DFT results

With r²SCAN+rVV10, we obtain for scheelite-type KReO4 a unit-cell volume (24 atoms) of 391.2 Å³.
With PBE+U, we obtain for Sr3Eu2Rh14B10 in Fmmm a unit-cell volume of 1617 Å³ and a number of formula units Z of 4.
With LDA, we obtain for Mg2NiS4 in Cmmm a unit-cell volume (Z = 2) of 251.4 Å³.
Calculations on PbCrF6 in R-3m with MACE-MPA-0 (machine-learned potential) yield a unit-cell volume (hexagonal axes) of 329.2 Å³ and a number of atoms in the cell of 24.
With r²SCAN, we obtain for SrCe2N3 in P63/mmc a unit-cell volume of 204.0 Å³ and a number of atoms in the cell of 12.
Calculations on Au3Bi3In2Sn in P3m1 with PET-OMAD-S (machine-learned potential) yield a unit-cell volume (Z = 1) of 235.5 Å³ and a volume per atom of 26.17 Å³.
Calculations on LaNiGe2Si in I4mm with LDA yield a unit-cell volume (10 atoms) of 172.8 Å³.
Calculations on Co4Cu in R-3m with GGA-PBEsol yield a unit-cell volume (hexagonal axes, Z = 3) of 158.8 Å³.
Calculations on Mg6GeO8 in Fm-3m with HSE06 yield a unit-cell volume of 589.2 Å³ and a number of atoms in the cell of 60.
Calculations on LaCu2Au4 in P63/mcm with r²SCAN yield a unit-cell volume (Z = 6) of 774.5 Å³.
Calculations on L12 TiPt3 in Pm-3m with TPSS yield a unit-cell volume (4 atoms) of 60.44 Å³ and a volume per atom of 15.11 Å³.
With PET-OMAD-S (machine-learned potential), we obtain for AlW in P3m1 a unit-cell volume (6 atoms) of 93.18 Å³ and a volume per atom of 15.53 Å³.
Calculations on WMo2Mn in Imm2 with r²SCAN+rVV10 yield a unit-cell volume of 114.8 Å³ and a number of atoms in the cell of 8.
Calculations on Zn2ZrF8 in C2/m with r²SCAN yield a unit-cell volume of 279.0 Å³ and a number of atoms in the cell of 22.
With PET-MAD-S 1.6 (machine-learned potential), we obtain for Al2TeSe in Ima2 (remark: doubtful: it relaxed to a cell whose proportions differ from the given one's by over 8%) a unit-cell volume of 429.7 Å³, a number of formula units Z of 4 and a volume per atom of 26.86 Å³.
Calculations on β-NbH with r²SCAN yield a unit-cell volume of 83.04 Å³ and a number of formula units Z of 4.